{"formula": "Zn4BeS5", "sg": "I-4m2", "xc": "the RPA on the bulk modulus (on r2SCAN's orbitals)", "RPA bulk modulus [GPa]": 83.9}